Calculated properties

Task: estimate the r2SCAN with HSE06 band edges result for Si on As's site in Ag3AsS4 (space group Pmn21) (in the growth that favours it most).
Answer: formation energy with Fermi level at valence band top (charge +1) 1.00 eV, formation energy with Fermi level at valence band top (charge 0) 0.83 eV and formation energy with Fermi level at valence band top (charge -1) 0.95 eV

Task: estimate the r2SCAN with HSE06 band edges result for a vacancy on the indium sublattice (V_In) in Mg2InSbN4 (space group Pmn21) (in equilibrium with the phases into which the crystal would decompose).
Answer: formation energy with Fermi level at valence band top (charge +3) 2.33 eV, formation energy with Fermi level at valence band top (charge +2) 2.62 eV, formation energy with Fermi level at valence band top (charge +1) 3.40 eV, formation energy with Fermi level at valence band top (charge -1) 6.61 eV, formation energy with Fermi level at valence band top (charge -2) 9.64 eV and formation energy with Fermi level at valence band top (charge -3) 11.95 eV

Task: estimate the r2SCAN with HSE06 band edges result for the nitrogen self-interstitial (N_i) in Ca2ZnN2 (space group I4/mmm) (in the growth that favours it most).
Answer: formation energy with Fermi level at valence band top (charge +1) 2.44 eV, formation energy with Fermi level at valence band top (charge 0) 2.86 eV, formation energy with Fermi level at valence band top (charge -1) 3.90 eV, formation energy with Fermi level at valence band top (charge -2) 6.18 eV and formation energy with Fermi level at valence band top (charge -3) 7.55 eV

Q: What does r2SCAN+rVV10 with HSE06 band edges give for a vacancy on the antimony sublattice (V_Sb) in ordered Ga0.875Al0.125Sb (space group F-43m) (site 16e at 0.37 0.37 0.37, in the growth that favours it most) (remark: further charges may be stable)?
A: The formation energy with Fermi level at valence band top (charge +1) is 2.71 eV, the formation energy with Fermi level at valence band top (charge -1) is 3.42 eV, the formation energy with Fermi level at valence band top (charge -2) is 3.77 eV and the formation energy with Fermi level at valence band top (charge -3) is 4.19 eV.

Q: What does r2SCAN with HSE06 band edges give for yttrium-site zirconium (Zr_Y) in Ba2Y2O5 (space group C2/m) (in the growth that favours it most)?
A: The formation energy with Fermi level at valence band top (charge +1) is -2.65 eV and the formation energy with Fermi level at valence band top (charge 0) is 1.67 eV.

Q: What does r2SCAN with HSE06 band edges give for a tin-on-zinc antisite (Sn_Zn) in Cu2ZnSnS4 (space group I-42m) (in the growth that favours it most) (remark: further charges may be stable)?
A: The formation energy with Fermi level at valence band top (charge +2) is 0.06 eV, the formation energy with Fermi level at valence band top (charge +1) is 0.60 eV and the formation energy with Fermi level at valence band top (charge 0) is 1.40 eV.

Q: What does r2SCAN with HSE06 band edges give for a hydrogen interstitial defect (H_i) in clinopyroxene CaZnGe2O6 (space group C2/c) (in the growth that favours it most)?
A: The formation energy with Fermi level at valence band top (charge +1) is -1.98 eV and the formation energy with Fermi level at valence band top (charge -1) is 5.76 eV.

Task: estimate the r2SCAN with HSE06 band edges result for a vacancy on the sulfur sublattice (V_S) in CuPt2S4 (space group P2/m) (site 2n at 0.24 0.5 0.78, in the growth that favours it most).
Answer: formation energy with Fermi level at valence band top (charge +2) 1.89 eV, formation energy with Fermi level at valence band top (charge +1) 1.50 eV, formation energy with Fermi level at valence band top (charge 0) 1.35 eV, formation energy with Fermi level at valence band top (charge -1) 2.36 eV and formation energy with Fermi level at valence band top (charge -2) 3.72 eV

Task: estimate the r2SCAN+rVV10 with HSE06 band edges result for Sc on Mg's site in MgInAlTe4 (space group I-4) (in the growth that favours it most).
Answer: formation energy with Fermi level at valence band top (charge +1) -0.06 eV, formation energy with Fermi level at valence band top (charge 0) 1.61 eV, formation energy with Fermi level at valence band top (charge -1) 3.46 eV, formation energy with Fermi level at valence band top (charge -2) 5.78 eV and formation energy with Fermi level at valence band top (charge -3) 8.69 eV

Task: estimate the r2SCAN with HSE06 band edges result for nitrogen-site carbon (C_N) in Sr5Ti2N6 (space group C2/c) (site 8f at 0.21 0.1 0.43, in the growth that favours it most).
Answer: formation energy with Fermi level at valence band top (charge +1) 2.24 eV, formation energy with Fermi level at valence band top (charge 0) 2.55 eV and formation energy with Fermi level at valence band top (charge -1) 3.81 eV

Task: estimate the r2SCAN+rVV10 with HSE06 band edges result for a vacancy on the gallium sublattice (V_Ga) in GaAl2Sb3 (space group Cc) (in the growth that favours it most) (remark: further charges may be stable).
Answer: formation energy with Fermi level at valence band top (charge +1) 2.31 eV, formation energy with Fermi level at valence band top (charge -1) 2.88 eV, formation energy with Fermi level at valence band top (charge -2) 3.40 eV and formation energy with Fermi level at valence band top (charge -3) 4.18 eV

Q: What does r2SCAN with HSE06 band edges give for interstitial Sr in Sr2TeF2 (space group I4/mmm) (in the growth that favours it most) (remark: further charges may be stable)?
A: The formation energy with Fermi level at valence band top (charge +1) is 3.10 eV and the formation energy with Fermi level at valence band top (charge 0) is 6.00 eV.

Task: estimate the r2SCAN with HSE06 band edges result for the silver self-interstitial (Ag_i) in Ag2GeO3 (space group P212121) (in equilibrium with the phases into which the crystal would decompose).
Answer: formation energy with Fermi level at valence band top (charge 0) 1.63 eV

Q: What does r2SCAN with HSE06 band edges give for strontium-site holmium (Ho_Sr) in SrMg3TiN4 (space group I41/a) (in the growth that favours it most) (remark: further charges may be stable)?
A: The formation energy with Fermi level at valence band top (charge +1) is -0.89 eV, the formation energy with Fermi level at valence band top (charge 0) is 2.12 eV, the formation energy with Fermi level at valence band top (charge -1) is 5.74 eV, the formation energy with Fermi level at valence band top (charge -2) is 9.32 eV and the formation energy with Fermi level at valence band top (charge -3) is 13.06 eV.

Task: estimate the r2SCAN+rVV10 with HSE06 band edges result for the arsenic self-interstitial (As_i) in cubic InAs (space group F-43m) (in the growth that favours it most).
Answer: formation energy with Fermi level at valence band top (charge +1) 2.31 eV, formation energy with Fermi level at valence band top (charge 0) 2.74 eV and formation energy with Fermi level at valence band top (charge -1) 3.61 eV

Task: estimate the r2SCAN+rVV10 with HSE06 band edges result for tellurium-site nitrogen (N_Te) in chalcopyrite CuAlTe2 (in the growth that favours it most).
Answer: formation energy with Fermi level at valence band top (charge 0) 3.25 eV and formation energy with Fermi level at valence band top (charge -1) 3.31 eV

Task: estimate the r2SCAN+rVV10 with HSE06 band edges result for tin-site antimony (Sb_Sn) in SnGeS3 (space group P21/c) (in the growth that favours it most) (remark: further charges may be stable).
Answer: formation energy with Fermi level at valence band top (charge +1) -0.55 eV, formation energy with Fermi level at valence band top (charge 0) 0.94 eV, formation energy with Fermi level at valence band top (charge -1) 2.14 eV, formation energy with Fermi level at valence band top (charge -2) 3.73 eV and formation energy with Fermi level at valence band top (charge -3) 4.80 eV

Task: estimate the r2SCAN+rVV10 with HSE06 band edges result for a cesium-on-mercury antisite (Cs_Hg) in CsLiHgS2 (space group Cmme) (in the growth that favours it most).
Answer: formation energy with Fermi level at valence band top (charge +1) 2.12 eV, formation energy with Fermi level at valence band top (charge 0) 2.31 eV and formation energy with Fermi level at valence band top (charge -1) 4.30 eV

Task: estimate the r2SCAN with HSE06 band edges result for Al on Ti's site in La2MgTiO6 (space group P21/c) (in the growth that favours it most).
Answer: formation energy with Fermi level at valence band top (charge -1) 2.09 eV

Q: What does r2SCAN with HSE06 band edges give for nitrogen-site carbon (C_N) in luzonite-type In0.25Ga0.75N (in equilibrium with the phases into which the crystal would decompose)?
A: The formation energy with Fermi level at valence band top (charge +1) is 3.26 eV, the formation energy with Fermi level at valence band top (charge 0) is 3.15 eV and the formation energy with Fermi level at valence band top (charge -1) is 4.40 eV.

Q: What does r2SCAN with HSE06 band edges give for silicon-site phosphorus (P_Si) in Ru3Al2Si3 (space group P-1) (site 2i at 0.46 0.58 0.65, in the growth that favours it most) (remark: further charges may be stable)?
A: The formation energy with Fermi level at valence band top (charge +1) is 0.74 eV and the formation energy with Fermi level at valence band top (charge 0) is 1.33 eV.

Q: What does r2SCAN with HSE06 band edges give for N on O's site in Ba4Hf3O10 (space group I4/mmm) (site 4c at 0 0.5 0, in the growth that favours it most)?
A: The formation energy with Fermi level at valence band top (charge 0) is 1.75 eV and the formation energy with Fermi level at valence band top (charge -1) is 3.83 eV.

Q: What does r2SCAN+rVV10 with HSE06 band edges give for a gallium-on-aluminum antisite (Ga_Al) in InGaAlSb3 (space group Imm2) (in the growth that favours it most)?
A: The formation energy with Fermi level at valence band top (charge 0) is 0.00 eV.

Q: What does r2SCAN+rVV10 with HSE06 band edges give for tellurium-site fluorine (F_Te) in Rb2Te3 (space group Pnma) (site 4c at 0.24 0.25 0.78, in the growth that favours it most)?
A: The formation energy with Fermi level at valence band top (charge +1) is 0.97 eV, the formation energy with Fermi level at valence band top (charge 0) is 1.33 eV and the formation energy with Fermi level at valence band top (charge -1) is 1.99 eV.